[r²SCAN] AlTa7N8 (space group Fm-3m): unscreened plasma energy of free electrons = 5.99 eV, plasmonic quality −ε1/ε2 at 633 nm = 1.9, sunlight absorbed by an opaque piece = 18 %, daylight through a 10 nm film = 27 %, mean interband ε2 from 800 to 2500 nm = 73